Simulation summary

Q: What does r2SCAN+rVV10 give for Hg₈Cd₃TiTe₁₂ (space group P1)?
A: The magnetic moment is 0.00 μB per formula unit.

Q: What does r2SCAN meta-GGA give for TiInBi (space group Fddd)?
A: The magnetic moment is 0.00 μB per formula unit.

Task: estimate the r2SCAN+rVV10 result for MnFe₆Co (space group I4/mmm) (remark: another spin order may be lower).
Answer: magnetic moment 21.16 μB per formula unit

Task: estimate the r2SCAN meta-GGA result for LaMn₂Rh₃ (space group P6/mmm).
Answer: magnetic moment 0.00 μB per formula unit

Q: What does r2SCAN+U give for Bi₁₇W₃O₃₃ (space group P1) (remark: the magnetic order is undecided)?
A: The magnetic moment is 1.00 μB per formula unit.

Q: What does OFR2 give for Heusler Pd₂TiSn (space group Fm3̄m)?
A: The magnetic moment is 0.00 μB per formula unit.

Q: What does r2SCAN meta-GGA give for Sc₄ZrFe₅ (space group P4/mmm) (remark: another spin order may be lower)?
A: The magnetic moment is 6.33 μB per formula unit.

Task: estimate the r2SCAN meta-GGA result for BaSrNi2P2 (space group P-3m1).
Answer: magnetic moment 0.2 μB per formula unit